Calculated properties

| Crystal | System | Functional | Remark | Standard deviation of the site distribution of vertical levels for the -1 to 0 transition, referenced to the valence band top [eV] |
|---|---|---|---|---|
| glassy Zr16.67Si16.67O66.67 (at.%) | Cl-on-O substitution | HSE | this method missed its lab check; a learned potential made the glass; only 2 of 6 sites gave a value | 2.51 |